First-principles data

According to r²SCAN, F$_{12}$Fr$_{4}$Ga$_{2}$KLi in R$\bar{3}$m has a unit cell volume (hexagonal axes) of 1097 Å³, a number of atoms in the cell of 60 and a volume per atom of 18.28 Å³. At the GGA-PBEsol level, Nb3Ir4Ge4 in Immm shows a volume of the conventional unit cell (22 atoms) of 345.7 Å³.